Calculated properties

formula & space group & method & remark & result \\
\hline
Sr8Ru3N8 & C2/m & DFT (r2SCAN) & - & nearest-neighbour Ru–N distance 1.81 Å; nearest-neighbour Sr–N distance 2.60 Å \\
LaY$_2$ZrN$_4$ (lanthanum yttrium zirconium nitride) & P2/m & DFT (r2SCAN) & - & nearest-neighbour Zr–N distance 2.32 Å; nearest-neighbour Y–N distance 2.40 Å; nearest-neighbour La–N distance 2.51 Å \\
Tl$_3$AsO$_4$ & P6$_3$ & DFT (r2SCAN) & - & stiffness coefficient c$_{11}$ 16.2 GPa; stiffness coefficient c$_{12}$ 3.0 GPa; stiffness coefficient c$_{13}$ 9.5 GPa; stiffness coefficient c$_{33}$ 31.2 GPa; stiffness coefficient c$_{44}$ 13.5 GPa \\
TaPt3Al2 & P4/mmm & DFT (r2SCAN) & - & bare conduction-electron plasma energy E$_p$ 5.74 eV; lowest plasmon energy 18.70 eV; localized surface plasmon resonance quality factor −ε$_1$/ε$_2$ at 633 nm 0.22; solar absorptivity of the opaque material 40 %; light transmittance τ$_v$ of a 10 nm layer 30 %; hyperbolic spectral bandwidth Δ(ħω) 0.00 eV \\
SrPd$_2$Ge$_2$ (strontium palladium germanide) & P4/nmm & DFT (r2SCAN) & - & volume-normalised absorption cross-section of a small spherical particle in water over 400–700 nm 38 μm²/μm³; volume-normalised absorption cross-section of a small spherical particle in water over 700–1350 nm 3.8 μm²/μm³ \\
BeTe (110) [F-43m] on top of CuGaSe$_2$ (110) [I-42d], coincidence cell 3 & - & r2SCAN+rVV10 & this method missed its lab check & valence-band edge of BeTe above that of CuGaSe$_2$ -0.20 eV; conduction-band edge of BeTe above that of CuGaSe$_2$ 1.26 eV \\
C19H11NO2 & Pc & r2SCAN+rVV10 & - & n(C 2p) per atom summed over filled states 2.7; occupied C 2p band centre relative to the VBM -5.56 eV; n(H 1s) per atom summed over filled states 0.7; occupied H 1s band centre relative to the VBM -6.73 eV; n(O 2p) per atom summed over filled states 4.2; occupied O 2p band centre relative to the VBM -6.31 eV \\
V$_3$Sc deposited on amorphous Al$_2$O$_3$ & - & DFT (r2SCAN) & a learned potential made the glass; this method failed a lab check: effective work function on HfO₂ & effective work function (EWF) 3.525 eV \\